Calculated properties

formula  space group  system  functional  remark  result  experiment
Ba<sub>2</sub>Pd<sub>4</sub>Ag<sub>3</sub>In<sub>3</sub>  Cmmm  -  DFT-r2SCAN  -  magnetization M 0.00 μB per atom  -
Na2SrRu12O24  I4/m  -  DFT-r2SCAN  -  cell volume per atom 10.6 Å³/atom  -
AuH<sub>4</sub>CoO<sub>4</sub>  P-1  atomically thin sheet, 2-layer-thick film  r2SCAN+rVV10  doubtful: the cells may differ in a second way, such as a distortion that only some of them made, so their differences needn't come from the stated change  cleavage energy E<sub>cl</sub> -0.32 J/m^2  -
Cr<sub>2</sub>MnCoP<sub>2</sub>  Pmc2<sub>1</sub>  -  DFT-r2SCAN  -  crystallographic density D<sub>x</sub> 6.67 g cm⁻³; cohesive energy E<sub>c</sub> 4.15 eV/atom  -
zincite (ZnO)  -  -  GW (G0W0@PBEsol)  -  calculated energy gap 2.05 eV  band gap = 3.2 eV (300 K)
Ti<sub>3</sub>N<sub>2</sub>H<sub>2</sub>  R-3m  -  PBEsol with the coupling to phonons  -  electronic specific heat coefficient γ 7.21 mJ/(mol K²)  -
ZnMn<sub>2</sub>OF<sub>4</sub>  Imm2  start: HSE06  G0W0@HSE06  -  HSE06+G0W0 band gap 5.64 eV; minimum direct quasiparticle gap within a single spin channel (G_0W_0, HSE06 starting point) 5.96 eV; CBM exchange splitting (G0W0, HSE06 starting point) 0.00 eV; valence band edge spin splitting (HSE06+G0W0) 0.00 eV  -
RuRh<sub>2</sub>Be  P4/mmm  -  DFT-r2SCAN  -  cell volume per atom 12.1 Å³/atom  -